We ran optPBE-vdW on ilmenite-type O<sub>3</sub>SnTi and found that its cell volume V (hexagonal axes, Z = 6) is 486.6 Å³ and its volume per atom is 16.22 Å³.
When cubic barium titanate is calculated with HSE06 hybrid DFT, the cell volume V (Z = 1) is 62.90 Å³.
When orthorhombic Br<sub>5</sub>Cu<sub>2</sub>K<sub>2</sub> (Ima2) is calculated with r2SCAN+rVV10, the cell volume V is 1034 Å³ and the number of atoms in the cell is 36.
When indium phosphide is calculated with r2SCAN meta-GGA, the cell volume V is 206.1 Å³ and the number of atoms in the cell is 8.
When Cd4MgZnS6 (P1) is calculated with HSE06 hybrid DFT, the cell volume V (12 atoms) is 288.1 Å³.
We ran DFT (PBEsol) on rhombohedral samarium oxyfluoride (R-3m) and found that its cell volume V (hexagonal axes, Z = 6) is 250.0 Å³.
We ran r2SCAN meta-GGA on orthorhombic Na<sub>2</sub>NiO<sub>2</sub> (Immm) and found that its cell volume V is 121.2 Å³, its number of formula units Z is 2 and its volume per atom is 12.12 Å³.
When Pd2Cd (C2/m) is calculated with PET-OMat-S (machine-learned potential), the cell volume V (12 atoms) is 201.5 Å³.
We ran r2SCAN meta-GGA on trigonal CeLi<sub>2</sub>N<sub>2</sub> (P-3m1) and found that its cell volume V is 60.20 Å³ and its number of formula units Z is 1.
We ran r2SCAN meta-GGA on cubic Ag<sub>3</sub>LaO<sub>4</sub> (Pm-3n) and found that its cell volume V (Z = 2) is 228.8 Å³.
We ran HSE06+D3 on orthorhombic silver gallium sulfide and found that its cell volume V is 334.9 Å³ and its number of formula units Z is 4.
When cubic PbPdRa (P2<sub>1</sub>3) is calculated with r2SCAN+rVV10, the cell volume V is 392.5 Å³ and the number of atoms in the cell is 12.
When tungstenite (tungsten disulfide) (P6<sub>3</sub>/mmc) is calculated with rVV10, the cell volume V (6 atoms) is 111.6 Å³.
When monoclinic O<sub>4</sub>TmY (Cm) is calculated with r2SCAN meta-GGA, the cell volume V (12 atoms) is 150.0 Å³ and the volume per atom is 12.50 Å³.
When FrSbS2 (C2/c) is calculated with r2SCAN+rVV10, the cell volume V (16 atoms) is 593.0 Å³.
When hexagonal silver iodide (P6<sub>3</sub>mc) is calculated with r2SCAN+rVV10, the cell volume V (Z = 4) is 254.3 Å³.